{"formula": "SnPt2Se6 (tin platinum selenide)", "sg": "C2/m, No. 12", "xc": "LDA", "unit cell volume [Å³]": 395.5, "number of formula units Z": 2, "volume per atom [Å³]": 21.97}
{"formula": "MgZn2O3", "sg": "P3m1", "xc": "PBE+U", "unit cell volume (6 atoms) [Å³]": 69.31}
{"formula": "Pb3Te4 (lead telluride)", "sg": "R-3m, No. 166", "xc": "r2SCAN+rVV10", "unit cell volume (hexagonal axes) [Å³]": 716.1, "number of formula units Z": 3}
{"formula": "NiLi3 intermetallic", "sg": "P4/mmm, No. 123", "xc": "WC", "unit cell volume [Å³]": 57.56, "number of atoms in the cell": 4}
{"formula": "aluminum orthoniobate", "sg": "C2/m, No. 12", "xc": "r²SCAN", "unit cell volume (144 atoms) [Å³]": 1693, "volume per atom [Å³]": 11.76}
{"formula": "YHf2N3 (yttrium hafnium nitride)", "sg": "P6_3mc, No. 186", "xc": "r²SCAN", "cell volume (Z = 2) [Å³]": 149.4}
{"formula": "GaAlBeTe3Se", "sg": "P1, No. 1", "xc": "PET-OMAD-S (machine-learned potential)", "unit cell volume (Z = 1) [Å³]": 185.0}
{"formula": "FeVMoO7 (iron vanadium molybdenum oxide)", "sg": "Cc, No. 9", "xc": "r2SCAN+U", "conventional cell volume [Å³]": 763.2, "number of formula units Z": 4}
{"formula": "Si5Ge", "sg": "P3m1, No. 156", "xc": "GFN1-xTB (tight binding)", "unit cell volume [Å³]": 133.9, "number of atoms in the cell": 6}
{"formula": "Ti4Co7Ge6", "sg": "Im-3m", "xc": "PBEsol", "cell volume (Z = 2) [Å³]": 433.8}
{"formula": "pyrite cobalt disulphide", "xc": "OFR2", "unit-cell volume (Z = 4) [Å³]": 164.5, "volume per atom [Å³]": 13.71}
{"formula": "SnZn2Li6Ni6Ge", "sg": "Fmm2, No. 42", "xc": "PET-OMat-S (machine-learned potential)", "volume of the unit cell [Å³]": 798.6, "number of formula units Z": 4}
{"formula": "Zn2SiTe4", "sg": "I-42m, No. 121", "xc": "r²SCAN", "unit cell volume [Å³]": 427.8, "number of atoms in the cell": 14}
{"formula": "V3Al intermetallic", "sg": "P6_3/mmc, No. 194", "xc": "SOGGA", "cell volume [Å³]": 108.6, "number of formula units Z": 2}
{"formula": "PtPdNi2", "sg": "I4/mmm", "xc": "SevenNet-0 (machine-learned potential)", "unit-cell volume [Å³]": 106.8, "number of formula units Z": 2, "volume per atom [Å³]": 13.35}
{"formula": "Zn3SbI3", "sg": "Pm", "xc": "PBEsol", "unit cell volume [Å³]": 232.0, "number of formula units Z": 1}
{"formula": "perovskite-type rubidium tantalate", "xc": "PBEsol", "unit-cell volume (5 atoms) [Å³]": 65.34}
{"formula": "Ag8Al intermetallic", "sg": "C2/m, No. 12", "xc": "PET-OMat-S (machine-learned potential)", "unit cell volume [Å³]": 314.9, "number of atoms in the cell": 18}
{"formula": "BaVNiP2 (barium vanadium nickel phosphide)", "sg": "I-4m2, No. 119", "xc": "r²SCAN", "cell volume (10 atoms) [Å³]": 194.8}
{"formula": "Nb3MoRu2", "sg": "P4/mmm", "xc": "LDA", "unit cell volume (6 atoms) [Å³]": 93.37}
{"formula": "SrAg3Al2 intermetallic", "sg": "P6/mmm, No. 191", "xc": "MACE-MPA-0 (machine-learned potential)", "unit cell volume (6 atoms) [Å³]": 128.6}
{"formula": "In2O3", "sg": "Fdd2", "xc": "PET-MAD-S 1.6+D3(BJ) (machine-learned potential)", "cell volume (40 atoms) [Å³]": 483.7}
{"formula": "antiperovskite La3AlN", "sg": "Pm-3m", "xc": "RPBE", "cell volume V [Å³]": 136.3, "number of formula units Z": 1}
{"formula": "Ga2Mg2PN5", "sg": "Pc, No. 7", "xc": "r2SCAN+rVV10", "unit cell volume (Z = 8) [Å³]": 881.6}
{"formula": "Pt2NiCu3", "sg": "C2/m", "xc": "r²SCAN", "cell volume V [Å³]": 152.6, "number of atoms in the cell": 12}
{"formula": "SnSi5C6", "sg": "P31m, No. 157", "xc": "PET-OMat-S (machine-learned potential)", "unit cell volume [Å³]": 136.0, "number of formula units Z": 1}
{"formula": "CrMnRhSi (chromium manganese rhodium silicide)", "sg": "F-43m, No. 216", "xc": "r²SCAN", "cell volume (16 atoms) [Å³]": 204.0}
{"formula": "Al4Si2SeS", "sg": "I-42m, No. 121", "xc": "HSE06", "unit cell volume [Å³]": 360.5, "number of formula units Z": 2}
{"formula": "AlInPAs", "sg": "I4_1md, No. 109", "xc": "PBEsol+D3", "volume of the unit cell [Å³]": 308.1, "number of atoms in the cell": 16, "volume per atom [Å³]": 19.26}
{"formula": "tetragonal strontium acetylide", "xc": "rev-vdW-DF2", "cell volume [Å³]": 112.5, "number of atoms in the cell": 6, "volume per atom [Å³]": 18.75}
{"formula": "Cu10AlIn intermetallic", "sg": "P-62m, No. 189", "xc": "LDA", "cell volume [Å³]": 142.4, "number of formula units Z": 1}
{"formula": "V3Mn intermetallic", "sg": "Cmmm, No. 65", "xc": "PET-OMAD-S (machine-learned potential)", "volume of the conventional unit cell (8 atoms) [Å³]": 97.22}